{"formula": "TiSb(PO4)3", "sg": "R3c", "xc": "r2SCAN", "in-plane (ab) hole effective mass [m0]": 2.0, "hole effective mass along the c axis [m0]": 5.8}
{"formula": "monoclinic RbK2TlCl4", "sg": "#10", "xc": "r2SCAN+rVV10", "mh at 10° to the (001) plane normal [m0]": 2.2, "hole band mass in a direction inclined at 10° to [100] [m0]": 7.1, "hole effective mass along b [m0]": 7.1}
{"formula": "tetragonal Ba3TiTa4O15", "sg": "#127", "xc": "r2SCAN", "hole effective mass along the c axis [m0]": 1.9}
{"formula": "tetragonal Ba5Bi2O2", "sg": "#123", "xc": "r2SCAN+rVV10", "in-plane (ab) hole effective mass [m0]": 0.24, "hole effective mass along the c axis [m0]": 0.54}
{"formula": "C4H5AgN4O3", "sg": "P21", "xc": "r2SCAN+rVV10", "effective mass of holes in a direction inclined at 17° to [10−1] [m0]": 1.4, "m* of holes at 32° from the normal to (100) [m0]": 2.8}
{"formula": "orthorhombic LaCrGeO5", "sg": "#55", "xc": "r2SCAN+U", "hole effective mass along a [m0]": 3.5, "hole effective mass along b [m0]": 4.0}
{"formula": "HgZn2PuO6", "sg": "P1", "xc": "r2SCAN", "effective mass of holes in a direction inclined at 11° to [01−1] [m0]": 2.9, "effective mass of holes in a direction inclined at 20° to [1−1−1] [m0]": 8.5, "hole band mass in a direction inclined at 14° to [100] [m0]": 11}
{"formula": "monoclinic InNbCl6", "sg": "#12", "xc": "r2SCAN+rVV10", "effective mass of holes in a direction inclined at 2° to [101] [m0]": 0.39, "effective mass of holes in a direction inclined at 12° to [10−1] [m0]": 3.9, "hole effective mass along b [m0]": 6.1}